Computed values

1. orthorhombic Y3GaO (Cmcm): r2SCAN average net Bader charge per Y atom 1.27 e, average net Bader charge per Ga atom -2.25 e, average net Bader charge per O atom -1.57 e
2. monoclinic WAlO4 (C2/m): LDA calculated energy band gap 1.1 eV